DFT results

Calculations on InSn$_4$Sr (No. 216) with DFT-r2SCAN yield a unscreened plasma energy of free electrons of 4.34 eV, a lowest plasmon of 12.31 eV, a plasmonic quality −ε1/ε2 at 633 nm of 0.97, a sunlight absorbed by an opaque piece of 21 %, a daylight through a 10 nm film of 18 % and a mean interband ε2 from 800 to 2500 nm of 90.
With DFT-r2SCAN, we obtain for Ru5RhAl6 (Cmmm) a reflectance (450 nm) of 36 %, a reflectance (550 nm) of 28 %, a reflectance (633 nm) of 42 % and a reflectance (650 nm) of 49 %.
Calculations on a Ba$_2$La$_2$O$_{12}$W$_2$Zn(0001) slab (No. 148) (Ba termination above 3 O) with DFT-r2SCAN yield an outer atoms move out from slab middle (Ba) of -0.22 Å.
Calculations on electrons as charge carriers in Cu$_2$P$_2$Zr (No. 164) with r2SCAN with spin–orbit coupling (remark: The undoped crystal's own electrons and holes change the coefficient by 10 μV/K or more up to 10²¹ per cm³ at 300 K, up to 10²¹ at 600 K and up to 10²¹ at 900 K, and the second set's often at heavier doping and lower temperature too. Those values hang on the overlap, and on giving electrons and holes the same relaxation time. r2SCAN can close a real gap. HSE06 gives these bands no gap) yield a Seebeck coefficient at 600 K (doping 1e+18 per cm³) of -3 μV/K, a Seebeck coefficient at 600 K (doping 1e+19 per cm³) of -3 μV/K, a Seebeck coefficient at 600 K (doping 1e+20 per cm³) of -4 μV/K and a Seebeck coefficient at 600 K (doping 1e+21 per cm³) of -8 μV/K.
Calculations on HfRhZr (No. 107) with DFT-r2SCAN yield an interband ε2 (0.5 eV) of 79, an interband ε2 (0.75 eV) of 49, an interband ε2 (1 eV) of 29, an interband ε2 (1.25 eV) of 22, an interband ε2 (1.5 eV) of 24 and an interband ε2 (2 eV) of 28.
With M08-HX, we obtain for Cu$_2$GeS$_4$Zn (No. 1) a calculated band gap of 4.61 eV. When Cu2GeS4Zn (wurtz-stannite, Pmn21) is measured, the band gap is 2.25 eV (direct).
With DFT-r2SCAN, we obtain for GeO$_5$Ru$_2$ (No. 14) a calculated least direct gap of 0.07 eV.
With r2SCAN+rVV10 shifted to the HSE06 gap, we obtain for C$_{20}$H$_{20}$CoN$_6$O$_{10}$ (No. 2) a refractive index at long wavelengths of 1.76, an electronic permittivity of 3.10, a refractive index at 589 nm of 1.84, a birefringence at long wavelengths of 0.341, a birefringence at 589 nm of 0.473 and an onset of direct absorption at 1 per μm of 2.49 eV.